When AmBrCl2 (space group Pm) is calculated with r²SCAN+rVV10 shifted to the HSE06 gap, the refractive index for 589 nm light polarised at an angle of 30° to the a-axis is 2.17, the refractive index at 589 nm at 59° to the c axis is 2.25 and the RI at 589 nm (along b) is 2.54.
When TlAcI4 (space group C2/m) is calculated with r²SCAN+rVV10 shifted to the HSE06 gap, the refractive index at 589 nm normal to the bc plane is 2.10, the RI at 589 nm (along b) is 2.16 and the c-axis refractive index at 589 nm is 2.21.
We ran r²SCAN shifted to the HSE06 gap on orthorhombic Cu2ZnSiS4 and found that its refractive index n along [100] at λ = 589 nm is 2.57, its RI at 589 nm (along b) is 2.63 and its c-axis refractive index at 589 nm is 2.66.
We ran r²SCAN+rVV10 shifted to the HSE06 gap on RbKTiCl6 (space group P312) and found that its index of refraction at 589 nm for light polarized perpendicular to the c-axis is 1.80 and its c-axis refractive index at 589 nm is 1.82.
We ran r²SCAN shifted to the HSE06 gap on Sr4Rh2TiO9 (space group P321) and found that its index of refraction at 589 nm for light polarized perpendicular to the c-axis is 2.10 and its c-axis refractive index at 589 nm is 2.43.
We ran r²SCAN shifted to the HSE06 gap on ScZrTaO6 (space group P42nm) and found that its index of refraction at 589 nm for light polarized perpendicular to the c-axis is 2.10 and its c-axis refractive index at 589 nm is 2.21.
When PtHI (space group Ama2) is calculated with r²SCAN+rVV10 shifted to the HSE06 gap, the refractive index n along [100] at λ = 589 nm is 4.17, the RI at 589 nm (along b) is 3.39 and the c-axis refractive index at 589 nm is 2.36.
When NaLiWCl6 (space group P-31c) is calculated with r²SCAN+U shifted to the HSE06 gap, the index of refraction at 589 nm for light polarized perpendicular to the c-axis is 2.01 and the c-axis refractive index at 589 nm is 2.00.
When Cs2S5 (space group P212121) is calculated with r²SCAN+rVV10 shifted to the HSE06 gap, the refractive index n along [100] at λ = 589 nm is 2.26, the RI at 589 nm (along b) is 2.12 and the c-axis refractive index at 589 nm is 2.11.
When orthorhombic ZnSnN2 (space group Pna21) is calculated with r²SCAN shifted to the HSE06 gap, the refractive index n along [100] at λ = 589 nm is 2.59, the RI at 589 nm (along b) is 2.57 and the c-axis refractive index at 589 nm is 2.65.
When CaFeF6 (space group P-1) is calculated with r²SCAN+U shifted to the HSE06 gap, the refractive index at 589 nm for light polarized at 35° to b is 1.65, the refractive index for 589 nm light polarised at an angle of 49° to the a-axis is 1.73 and the refractive index at 589 nm at 21° to the c axis is 1.78.
When Tl2YUSe4 (space group P2/m) is calculated with r²SCAN+rVV10 shifted to the HSE06 gap, the RI at 589 nm (along b) is 2.24, the refractive index n along [100] at λ = 589 nm is 2.29 and the refractive index at 589 nm normal to the ab plane is 3.00.